First-principles data

r2SCAN meta-GGA gives cubic SrAu5 (F-43m) an E above hull of 29 meV per atom, a cohesive energy of 3.61 eV atom⁻¹, an electronic density of states at the Fermi level N(EF) of 0.25 per eV per atom, a bare Sommerfeld coefficient of 3.54 mJ/(mol K²), a crystallographic density Dx of 14.48 g/cc and a formation energy with SOC of -0.447 eV atom⁻¹.